Calculated properties

When the point defect $\mathrm{C_{i}}$ in amorphous TiO$_{2}$ (average over sites) is calculated with DFT (r2SCAN) (remark: the same calculation in HSE06 failed its lab check; a learned potential made the glass), the ε(+3/+4) − E$_{v}$ is 2.75 eV and the ε(+2/+3) − E$_{v}$ is 2.09 eV.
We ran r²SCAN+rVV10 with HSE06 band edges on matlockite-type lead fluorobromide (001) on rhombohedral germanium telluride (11-20) and found that its VBO (PbBrF − GeTe) is -2.80 eV.
We ran DFT (r2SCAN) on Au$_{2}$Be in I4/mmm and found that its formation enthalpy is -0.12 eV/atom.
When HfTi$_{2}$C$_{3}$ in P-3m1 is calculated with DFT (r2SCAN), the modulus of rigidity (G) is 189 GPa, the elastic modulus is 453 GPa, the lateral contraction ratio ν is 0.20, the mass per unit volume is 7.85 g/cm^3, the B is 253 GPa and the universal anisotropy index (5G_V/G$_{R}$ + K$_{V}$/K$_{R}$ − 6) is 0.00.
When Ba$_{2}$Cd$_{2}$P$_{2}$O in I4/mmm (using the Ba$_{2}$Sr$_{2}$P$_{2}$O cell parameters) is calculated with hybrid DFT (HSE06), the lowest optical-branch frequency at the BZ center (negative for an imaginary mode) is -93.50 cm^-1.
When a neutral C vacancy defect in TmRh3C in Pm-3m (C-rich regime) is calculated with DFT (r2SCAN), the defect formation energy (no ionic relaxation) is -0.45 eV and the change in total magnetic moment excluding 4f moments is 0.0 Bohr magnetons.
We ran PBEsol+D3 on InGa$_{3}$As$_{2}$Sb$_{2}$ in Amm2 (at p = 4 GPa) and found that its average volume per atom is 25.5 A^3/atom.
We ran r²SCAN+rVV10 on C$_{7}$H$_{3}$O$_{2}$N$_{2}$Cl in P-1 and found that its effective mass of electrons is 16.00 m_0.